1. Ti2Ni3Rh3 (Pmmm, #47): DFT (r2SCAN) reflectivity (450 nm) 68 %, reflectivity (550 nm) 67 %, reflectivity (633 nm) 65 %, reflectivity (650 nm) 65 %